Simulation summary

| Compound | Symmetry | Functional | Result |
|---|---|---|---|
| tetragonal AlCuSiSe4 | I-4 | PET-OMAD-S (machine-learned potential) | cell volume (14 atoms) 307.6 Å³; volume per atom 21.97 Å³ |
| tetragonal HfGeTe | P4/nmm | r2SCAN | cell volume (Z = 2) 128.8 Å³ |